Simulation summary

- Pd4Nb5P4 (#87): DFT (r2SCAN) a-axis thermal pressure coefficient at 300 K 4.9 MPa/K, thermal pressure coefficient along the b axis at 300 K 4.9 MPa/K, compressive thermal stress along c per unit temperature rise in a fixed cell at 300 K 5.9 MPa/K
- InBeLa3S7 (#173): DFT (r2SCAN) electron effective mass mn* (density of states) 6.4 m_e, effective density of states for electrons at T = 300 K 4e+20 per cm³, energy separation to the next conduction band 0.62 eV, hole effective mass mh* 1.7 m_e, mdh* 2.3 m_e, effective valence band density of states (300 K) 9e+19 per cm³